crystal & symmetry & functional & remark & total spin moment [μB per formula unit] \\
\hline
VP$_{2}$O$_{7}$ & P2$_{1}$ & r2SCAN+rVV10 & the magnetic order is undecided & 1.0 \\
Sr2GdRuO6 & P21/c & r2SCAN meta-GGA & - & 0.00 \\
cesium hexachlorohafnate (Cs$_{2}$HfCl$_{6}$) & Fm$\bar{3}$m & r2SCAN+rVV10 & - & 0.00 \\
Ti7AlBi2O2 & I4/mmm & r2SCAN meta-GGA & - & 0.00 \\
RuIn32As7P24 & P1 & HSEsol & the magnetic order is undecided & 1.00 \\
KCuZrS$_{3}$ & Cmcm & DFT (PBE) & - & 0.00 \\
InCr$_{2}$W$_{2}$O$_{3}$F$_{9}$ & R32 & r2SCAN+U & - & 0.00 \\
B2 NiMn & Pm-3m & DFT (PBEsol) & - & 4.32 \\
LiAgGeO2 & P42/mnm & r2SCAN meta-GGA & - & 0.00 \\
NiYScSiO6 & R3 & SCAN & another spin order may be lower & 2.0 \\
Rh2CoSi & Fm-3m & r2SCAN meta-GGA & - & 2.87 \\
MnFeSe2 & Cm & r2SCAN+rVV10 & - & 0.00 \\
HBrO & Pnma & optB86b-vdW & - & 0.00 \\
RhSe2 & Pnma & r2SCAN meta-GGA & - & 0.00 \\
K6Yb3P5S20 & C2/c & r2SCAN+D4 & - & 3.00 \\
Ba$_{3}$MnRhO$_{6}$ & C2/c & r2SCAN meta-GGA & - & 0.00 \\